{"formula": "KSbTe2", "sg": "R3m", "xc": "PBEsol", "elastic Debye temperature θ_D [K]": 177.6}
{"formula": "double perovskite LiLa2NbO6", "xc": "PBEsol", "elastic Debye temperature θ_D [K]": 423.8}